DFT results

We ran r2SCAN+rVV10 on the (011) surface of BiPS4 (space group Ibca) (ending in 2 S over BiS3, from the bulk band edges) and found that its surface electron affinity is 4.46 eV.
We ran r2SCAN+U on Ra₂MnNbO₆ (radium manganese niobium oxide) (space group #139) and found that its energy above hull is 29 meV/atom, its density is 8.17 g/cm³ and its formation energy with spin-orbit coupling is -2.901 eV/atom.